DFT results

Within HSE06, α-Cu3V2O8 [P-1] (remark: relaxed again to a b axis 7% longer than its try's) is found to have an ω<sub>max</sub>(Γ) in HSE06 without LO-TO splitting of 941 cm-1, an integrated molar absorption coefficient of the strongest IR line at the HSE06 level of 3186 km/mol per formula unit, a total IR intensity per unit volume (HSE06) of 65.08 km/mol per Å³, a HSE06 intensity of the strongest IR band as a share of the total IR intensity of 30 % and a strongest IR-active phonon frequency from the HSE06 hybrid functional of 711 cm-1.